{"formula": "La2Zr2O7", "sg": "C2/m, #12", "xc": "r2SCAN", "average vibrational frequency of the lanthanum atoms [cm-1]": 141, "average vibrational frequency of the zirconium atoms [cm-1]": 240, "average vibrational frequency of the oxygen atoms [cm-1]": 377}
{"formula": "CaSn2Te3", "sg": "Immm, #71", "xc": "r2SCAN+rVV10", "average vibrational frequency of the calcium atoms [cm-1]": 155, "average vibrational frequency of the tin atoms [cm-1]": 71, "average vibrational frequency of the tellurium atoms [cm-1]": 85}
{"formula": "Sr3As2", "sg": "P-3m1, #164", "xc": "r2SCAN+rVV10", "average vibrational frequency of the strontium atoms [cm-1]": 105, "average vibrational frequency of the arsenic atoms [cm-1]": 125}
{"formula": "inverse Heusler Fe2NiSi", "xc": "r2SCAN", "average vibrational frequency of the iron atoms [cm-1]": 237, "average vibrational frequency of the nickel atoms [cm-1]": 199, "average vibrational frequency of the silicon atoms [cm-1]": 294}
{"formula": "ordered Hf0.5Ti0.5F3", "sg": "R-3m, #166", "xc": "r2SCAN+U", "average vibrational frequency of the hafnium atoms [cm-1]": 169, "average vibrational frequency of the titanium atoms [cm-1]": 263, "average vibrational frequency of the fluorine atoms [cm-1]": 272}
{"formula": "KNaSi2O5", "sg": "P21/c", "xc": "r2SCAN", "average vibrational frequency of the potassium atoms [cm-1]": 116, "average vibrational frequency of the sodium atoms [cm-1]": 203, "average vibrational frequency of the silicon atoms [cm-1]": 593, "average vibrational frequency of the oxygen atoms [cm-1]": 500}
{"formula": "MnRhTeO6", "sg": "P-31c, #163", "xc": "r2SCAN+U", "average phonon frequency [cm-1]": 375, "Debye temperature from the mean phonon frequency [K]": 720, "largest gap in the vibrational density of states (VDOS) [cm-1]": 54, "zero-point energy correction [meV atom⁻¹]": 69.8, "specific heat capacity at constant volume c_V (T = 298 K) [J g⁻¹ K⁻¹]": 0.440}
{"formula": "Bi2NiGaO6", "sg": "R3, #146", "xc": "r2SCAN+U", "average vibrational frequency of the bismuth atoms [cm-1]": 108, "average vibrational frequency of the nickel atoms [cm-1]": 219, "average vibrational frequency of the gallium atoms [cm-1]": 221, "average vibrational frequency of the oxygen atoms [cm-1]": 382}
{"formula": "CsMgCl3", "sg": "P63/mmc, #194", "xc": "r2SCAN+rVV10", "average vibrational frequency of the cesium atoms [cm-1]": 53, "average vibrational frequency of the magnesium atoms [cm-1]": 253, "average vibrational frequency of the chlorine atoms [cm-1]": 161}
{"formula": "Li2FeSiO4", "sg": "Pmn21", "xc": "r2SCAN+U", "average vibrational frequency of the lithium atoms [cm-1]": 437, "average vibrational frequency of the iron atoms [cm-1]": 197, "average vibrational frequency of the silicon atoms [cm-1]": 580, "average vibrational frequency of the oxygen atoms [cm-1]": 487}
{"formula": "AuCrF6", "sg": "R-3, #148", "xc": "r2SCAN+U", "average vibrational frequency of the gold atoms [cm-1]": 131, "average vibrational frequency of the chromium atoms [cm-1]": 335, "average vibrational frequency of the fluorine atoms [cm-1]": 301}
{"formula": "Zn2Mn2Nb2O9", "sg": "P-3c1, #165", "xc": "r2SCAN+U", "average vibrational frequency of the zinc atoms [cm-1]": 159, "average vibrational frequency of the manganese atoms [cm-1]": 188, "average vibrational frequency of the niobium atoms [cm-1]": 252, "average vibrational frequency of the oxygen atoms [cm-1]": 421}
{"formula": "MgTe", "sg": "R3m, #160", "xc": "r2SCAN+rVV10", "average vibrational frequency of the magnesium atoms [cm-1]": 228, "average vibrational frequency of the tellurium atoms [cm-1]": 92}
{"formula": "Sr3TeSe2", "sg": "P-3m1, #164", "xc": "r2SCAN+rVV10", "average vibrational frequency of the strontium atoms [cm-1]": 114, "average vibrational frequency of the tellurium atoms [cm-1]": 96, "average vibrational frequency of the selenium atoms [cm-1]": 118}
{"formula": "MgNiF6", "sg": "R-3, #148", "xc": "r2SCAN+U", "average vibrational frequency of the magnesium atoms [cm-1]": 313, "average vibrational frequency of the nickel atoms [cm-1]": 404, "average vibrational frequency of the fluorine atoms [cm-1]": 345}
{"formula": "C2H5Cl3O", "sg": "Pca21, #29", "xc": "r2SCAN+rVV10", "average vibrational frequency of the carbon atoms [cm-1]": 693, "average vibrational frequency of the hydrogen atoms [cm-1]": 1688, "average vibrational frequency of the oxygen atoms [cm-1]": 447, "average vibrational frequency of the chlorine atoms [cm-1]": 178}